KNa7Pb2O7 [P2_1/c] / r2SCAN / energy offset between the first and second valence bands: 0.00 eV
BaAs [P-6m2] / r²SCAN+rVV10 / energy offset between the first and second valence bands: 0.00 eV
chalcopyrite CdGeAs2 / r²SCAN+rVV10 / energy offset between the first and second valence bands: 0.15 eV
Rb2PbTeS [P2_1/m] / r²SCAN+rVV10 / energy offset between the first and second valence bands: 0.31 eV
Cu2ZnSnSe3S [P1] / r2SCAN / energy offset between the first and second valence bands: 0.01 eV
Ag25Bi3O18 [P-3] / r2SCAN / energy offset between the first and second valence bands: 0.00 eV
CsRbPdF4 [Pmmm] / r2SCAN / energy offset between the first and second valence bands: 0.34 eV
RbCaInCl6 [P-31c] / r²SCAN+rVV10 / energy offset between the first and second valence bands: 0.00 eV
BaAg8S5 [P2_1/m] / r2SCAN / energy offset between the first and second valence bands: 0.20 eV
Sr(BF4)2 [C2/m] / r2SCAN / energy offset between the first and second valence bands: 0.01 eV
Zn2Sn2SbAs3 [C2] / r²SCAN+rVV10 / energy offset between the first and second valence bands: 0.02 eV
LiCe2Ag3S6 [C2/m] / r2SCAN / energy offset between the first and second valence bands: 0.18 eV
Cs5Au2OI [Immm] / r²SCAN+rVV10 / energy offset between the first and second valence bands: 0.60 eV
SrHfS3 [Pmc2_1] / r2SCAN / energy offset between the first and second valence bands: 0.00 eV
Cs2CeUSe6 [Fm-3m] / r²SCAN+rVV10 / energy offset between the first and second valence bands: 0.00 eV
KNaPo [Pnma] / r²SCAN+rVV10 / energy offset between the first and second valence bands: 0.02 eV
C11H13NO4 [P-1] / r²SCAN+rVV10 / energy offset between the first and second valence bands: 0.16 eV
AgBeCl3 [P2_1/c] / r²SCAN+rVV10 / energy offset between the first and second valence bands: 0.00 eV
AgIn2Te3At [Cm] / r²SCAN+rVV10 / energy offset between the first and second valence bands: 0.17 eV
AgAlTeS [I212121] / r²SCAN+rVV10 / energy offset between the first and second valence bands: 0.71 eV
BaPtBr4 [I-4m2] / r²SCAN+rVV10 / energy offset between the first and second valence bands: 0.00 eV
Ba3NCl3 [C2/m] / r²SCAN+rVV10 / energy offset between the first and second valence bands: 0.00 eV
NaBiMgBr6 [P-31c] / r²SCAN+rVV10 / energy offset between the first and second valence bands: 0.00 eV
C18H14N2O5 [Cmc2_1] / r²SCAN+rVV10 / energy offset between the first and second valence bands: 0.00 eV